| Crystal | Space group | Theory | Result | experiment |
|---|---|---|---|---|
| Ti2Pd2Ag2InAl | P-4m2 | r²SCAN | shear modulus G 37.7 GPa; tensile modulus 103 GPa; Poisson ratio (ν) 0.37; crystal density 8.44 g/cc; bulk modulus 135 GPa; universal anisotropic index 5.3 | - |
| IrIn6Bi2 | Amm2 | r2SCAN+rVV10 | shear modulus G 18.5 GPa; tensile modulus 50.7 GPa; Poisson ratio (ν) 0.37; crystal density 9.46 g/cc; bulk modulus 63.9 GPa; universal anisotropic index 0.25 | - |
| AcZrNbO6 | P-31c | r²SCAN | shear modulus G 53 GPa; tensile modulus 140 GPa | - |
| KNdO2 | R-3m | r²SCAN | shear modulus G 46 GPa; tensile modulus 115 GPa | - |
| InAlSb2 | Pna21 | r2SCAN+rVV10 | shear modulus G 27 GPa; tensile modulus 68 GPa | - |
| Mg2Pd6B | Fm-3m | r²SCAN | shear modulus G 55.9 GPa; tensile modulus 149 GPa; Poisson ratio (ν) 0.34; crystal density 8.87 g/cc; bulk modulus 152 GPa; universal anisotropic index 0.32 | - |
| La3Rh8Au | R-3m | r²SCAN | shear modulus G 46.4 GPa; tensile modulus 126 GPa; Poisson ratio (ν) 0.36; crystal density 10.8 g/cc; bulk modulus 149 GPa; universal anisotropic index 0.78 | - |
| α-Fe | - | r²SCAN | shear modulus G 67 GPa; tensile modulus 177 GPa | shear modulus = 82 GPa (polycrystal, electrolytic), Young's modulus = 211.4 GPa (293 K, soft iron) |
| GdCuW2O8 | P-1 | r2SCAN+U | shear modulus G 42 GPa; tensile modulus 112 GPa | - |
| Sr3AuSi5 | P-62m | r²SCAN | shear modulus G 48 GPa; tensile modulus 117 GPa | - |
| SrCaCo2Si2 | Pmma | r²SCAN | shear modulus G 34 GPa; tensile modulus 79 GPa | - |
| BeSnN2 | Pna21 | r²SCAN | shear modulus G 104 GPa; tensile modulus 258 GPa | - |
| ScGaS3 | Pnma | r²SCAN | shear modulus G 20.9 GPa; tensile modulus 52.9 GPa; Poisson ratio (ν) 0.26; crystal density 3.03 g/cc; bulk modulus 36.1 GPa; universal anisotropic index 1.4 | - |
| V6MoGe2 | C2/m | r²SCAN | shear modulus G 88.2 GPa; tensile modulus 231 GPa; Poisson ratio (ν) 0.31; crystal density 7.39 g/cc; bulk modulus 201 GPa; universal anisotropic index 0.15 | - |
| FeCoSi2 | Cm | r²SCAN | shear modulus G 138 GPa; tensile modulus 346 GPa; Poisson ratio (ν) 0.26; crystal density 6.71 g/cc; bulk modulus 233 GPa; universal anisotropic index 0.08 | - |
| Ta2V3Cr | R-3m | r²SCAN | shear modulus G 85.8 GPa; tensile modulus 228 GPa; Poisson ratio (ν) 0.33; crystal density 10.7 g/cc; bulk modulus 224 GPa; universal anisotropic index 0.05 | - |
| ZrSbSe4 | C2/m | r2SCAN+rVV10 | shear modulus G 17.0 GPa; tensile modulus 43.4 GPa; Poisson ratio (ν) 0.28; crystal density 5.47 g/cc; bulk modulus 26.4 GPa; universal anisotropic index 4.7 | - |
| CuCrF8 | I4/m | r2SCAN+U+rVV10 | shear modulus G 14 GPa; tensile modulus 35 GPa | - |
| TiRh5Al4 | P4/mmm | r²SCAN | shear modulus G 103 GPa; tensile modulus 267 GPa; Poisson ratio (ν) 0.29; crystal density 8.22 g/cc; bulk modulus 213 GPa; universal anisotropic index 0.20 | - |
| La2Mg12In7 | P-3 | r²SCAN | shear modulus G 14.4 GPa; tensile modulus 39.1 GPa; Poisson ratio (ν) 0.36; crystal density 4.31 g/cc; bulk modulus 45.4 GPa; universal anisotropic index 2.7 | - |
| Bi2Nb3S6 | P63/mcm | r²SCAN | shear modulus G 26.9 GPa; tensile modulus 71.7 GPa; Poisson ratio (ν) 0.34; crystal density 5.87 g/cc; bulk modulus 72.5 GPa; universal anisotropic index 5.9 | - |
| YbHf6O10N2 | P1 | r²SCAN | shear modulus G 87 GPa; tensile modulus 227 GPa | - |
| RaMn2N2 | I4/mmm | r²SCAN | shear modulus G 47 GPa; tensile modulus 121 GPa | - |
| Hf2GeSiO8 | I-4m2 | r²SCAN | shear modulus G 104 GPa; tensile modulus 270 GPa | - |